DFT results

Calculations on Fe substituting for Mo (site 2 of 2) in Mo3Ru5 [P-6m2] (16.7% Fe) with HSEsol yield a density of electronic states g(E) within roughly 0.4 eV on either side of the Fermi level of 0.680 states/eV per atom. Calculations on tetragonal CaInGa₂ [#123] with r2SCAN meta-GGA yield a size of the In NMR quadrupolar coupling C_Q of 99.7 MHz, a highest NQR transition frequency for In of 16.6 MHz, a zz component of the Ga electric-field-gradient tensor in its principal axis system of 4.30 ×10²¹ V/m², a gallium electric field gradient (EFG) asymmetry parameter of 0.37, a size of the Ga NMR quadrupolar coupling C_Q of 17.8 MHz and a highest NQR transition frequency for Ga of 9.09 MHz. With r2SCAN+rVV10 with HSE06 band edges, we obtain for Tb on Zn's site in Zn2TeSe [P-4m2] (remark: further charges may be stable; 4f levels left out) an E(+1/−1) - E_VBM of 1.94 eV and an E_CBM - E(+1/−1) of 0.04 eV. With r2SCAN shifted to the HSE06 gap, we obtain for orthorhombic CaRu₂O₆ [#62] a refractive index at 589 nm for light polarized along a of 4.17, an index of refraction for b-polarized light (589 nm) of 4.39 and a refractive index at 589 nm for light polarized along c of 3.70. Calculations on monoclinic Na₃Li₂IO₆ [#12] with r2SCAN meta-GGA yield an electron m* at 18° relative to [101] of 0.50 m_e, an electron effective mass along b of 0.54 m_e and an electron m* at 14° relative to [10−1] of 0.67 m_e. Calculations on Ba5Ga6F2 [P-3c1] with r2SCAN shifted to the HSE06 gap yield a calculated energy difference ΔE (absorption onset minus band gap) of 0.35 eV, a direct optical absorption onset E_onset at 10 μm⁻¹ of 1.41 eV, a direct absorption coefficient at 589 nm of 39 per μm and an ideal PCE at 0.5 μm absorber thickness (direct transitions only) of 21.4 %. With r2SCAN with HSE06 band edges, we obtain for Mg(Ga) in tetragonal Zn₂GaPN₄ [#82] (remark: further charges may be stable) an E(0/−1) - E_VBM of 0.44 eV and an E_CBM - E(0/−1) of 3.44 eV. With r2SCAN meta-GGA, we obtain for tetragonal Po₂Te [#123] a majority-minus-minority spin polarisation of the current of 0.00 %, a lowest plasma frequency ω_p along any direction of 9.53 eV, a ħω_p (largest principal component) of 10.54 eV, a product of bulk resistivity and electron mean free path of 7.6 10⁻¹⁶ Ω m², a ρλ figure of merit along the optimum axis of 7.2 10⁻¹⁶ Ω m² and a ρ_0λ along the worst transport axis of 8.4 10⁻¹⁶ Ω m². Calculations on orthorhombic BaGe [#63] with r2SCAN with spin–orbit coupling (remark: The undoped crystal's own electrons and holes change the coefficient by 10 μV/K or more up to 10²⁰ per cm³ at 300 K, up to 10²¹ at 600 K and up to 10²¹ at 900 K, and the second set's often at heavier doping and lower temperature too. Those values, of which some even have their sign reversed, hang on the overlap, and on giving electrons and holes the same relaxation time. r2SCAN can close a real gap. HSE06 gives these bands no gap) yield an intrinsic Seebeck coefficient at 300 K of -9 μV/K, an intrinsic Seebeck coefficient at 600 K of -13 μV/K and an intrinsic Seebeck coefficient at 900 K of -19 μV/K. Calculations on orthorhombic PdSnS [#29] with r2SCAN meta-GGA yield a static dielectric constant of 32.3. Calculations on NiGa2O4 [P4122] with r2SCAN+U yield a u_rms,∥c(Ni, 298 K) of 0.061 angstrom, a r.m.s. amplitude of thermal vibration of Ni transverse to the c-axis at T = 298 K of 0.060 angstrom, a u_rms,∥c(Ga, 298 K) of 0.059 angstrom, a r.m.s. amplitude of thermal vibration of Ga transverse to the c-axis at T = 298 K of 0.059 angstrom, a u_rms,∥c(O, 298 K) of 0.067 angstrom and a r.m.s. amplitude of thermal vibration of O transverse to the c-axis at T = 298 K of 0.066 angstrom. Calculations on tetragonal Ti₈AlC₄ [#87] with r2SCAN meta-GGA yield a one-dimensional r.m.s. amplitude of vibration of titanium atoms at 0 K of 0.039 angstrom, a one-dimensional r.m.s. amplitude of vibration of aluminum atoms at 0 K of 0.056 angstrom and a one-dimensional r.m.s. amplitude of vibration of carbon atoms at 0 K of 0.052 angstrom. Calculations on monoclinic Tl₃CmBr₆ [#14] with r2SCAN+rVV10 yield a spin splitting between the valence band edges of 0.23 eV and an onset of opposite-spin states above the bottom of the conduction band of 0.42 eV. Calculations on tetragonal Li₂RuF₆ [#136] with r2SCAN meta-GGA yield an energy above the ground-state hull of 0.0 meV/atom, an energy of cohesion of 4.21 eV per atom and a density of 3.93 g/cc. With PET-OMat-S+D3(BJ) (machine-learned potential), we obtain for monoclinic FeNb₂S₆ [#8] (+1.6% uniaxial strain along [010]) a mean atomic volume of 17.5 A^3/atom. With r2SCAN meta-GGA, we obtain for the (100) surface of Ti2Se [C2/m] (20.6 Å film) a surface energy γ of 1.01 J/m^2. With r2SCAN meta-GGA, we obtain for tetragonal NbAuBi [#139] a mean atomic volume of 21.9 A^3/atom. Calculations on Pb6S3SeTe2 [C2/m] (+5.4% shear strain between [010] and [100]) with WC yield a calculated lowest direct bandgap of 0.380 eV. Calculations on monoclinic La₂AgP₂O [#12] with r2SCAN with spin–orbit coupling (remark: The undoped crystal's own electrons and holes change the coefficient by 10 μV/K or more up to 10¹⁹ per cm³ at 600 K and up to 10²⁰ at 900 K, and the second set's often at heavier doping and lower temperature too. Those values hang on the gap, and on giving electrons and holes the same relaxation time. r2SCAN usually makes a gap too narrow. HSE06 gives these bands a gap of 0.57 eV) yield a σ/τ (undoped, best-conducting axis, 300 K) of 0.0050 ×10¹⁸ per Ω m s, a σ/τ (undoped, best-conducting axis, 600 K) of 0.37 ×10¹⁸ per Ω m s, a σ/τ (undoped, best-conducting axis, 900 K) of 2.0 ×10¹⁸ per Ω m s, a σ_2/τ (undoped, 300 K) of 0.0048 ×10¹⁸ per Ω m s, a σ_2/τ (undoped, 600 K) of 0.31 ×10¹⁸ per Ω m s and a σ_2/τ (undoped, 900 K) of 1.4 ×10¹⁸ per Ω m s. Calculations on orthorhombic La₂PdSi₃ [#69] with r2SCAN meta-GGA yield a La 5d orbital occupancy per atom of 2.1, a band center ε_5d − E_F of occupied La states of -2.36 eV, a La 4f orbital occupancy per atom of 0.2, a band center ε_4f − E_F of occupied La states of -1.96 eV, a Pd 4d orbital occupancy per atom of 9.2 and a band center ε_4d − E_F of occupied Pd states of -3.68 eV. With HSE06 with spin–orbit coupling, we obtain for electrons in the conduction band of monoclinic ThSe₃ [#11] a Seebeck coefficient α for a doping density of 1e+18/cm³ at 900 K of -689 μV/K, a Seebeck coefficient α for a doping density of 1e+19/cm³ at 900 K of -491 μV/K, a Seebeck coefficient α for a doping density of 1e+20/cm³ at 900 K of -295 μV/K and a Seebeck coefficient α for a doping density of 1e+21/cm³ at 900 K of -123 μV/K. With r2SCAN meta-GGA, we obtain for orthorhombic K₂Hg(BrO₃)₂(NO₃)₂ [#58] a m*_DOS (electrons) of 1.5 m_e, an effective density of states for electrons at T = 300 K of 4.7e+19 cm^-3, an energy separation to the next conduction band of 0.01 eV, a m_h* of 19 m_e, an effective hole mass for density of states calculations of 17 m_e and a VB effective density of states at 300 K of 1.7e+21 cm^-3. With r2SCAN meta-GGA, we obtain for monoclinic Ca₂TeO₅ [#15] an avg. on-site spring constant k of Ca of 125 N/m, an avg. on-site spring constant k of Te of 737 N/m and an avg. on-site spring constant k of O of 217 N/m. Calculations on tetragonal MnGe₂ [#140] (double counting: fixed, bands: pbesol, kelvin: 600) with PBEsol+DMFT at 600 K with a fixed double counting yield a magnetic-ion character at the poorer band edge in DMFT, set to 0 if gapless or if a wide band determines the gap of 0.00 %.